tetragonal Zn2SnO4 (P4122), temperature: 600, carriers: holes, doping: 19 / r2SCAN / hole drift mobility along the second-best axis at T = 600 K from AMSET: 1 cm2/V·s / POP share of the total hole scattering rate at 600 K (pure crystal): 96 % / intrinsic hole–polar-phonon scattering rate at 600 K: 358.4 per ps / μ_p from AMSET at 600 K and 10¹⁹ holes/cm³: 1 cm2/V·s / AMSET-predicted p-type electrical conductivity at a carrier density of 10¹⁹ cm⁻³ and T = 600 K: 1 S/cm / doping-optimised p-type AMSET power factor along the most favourable axis at 600 K: 6.0 μW/(cm K²)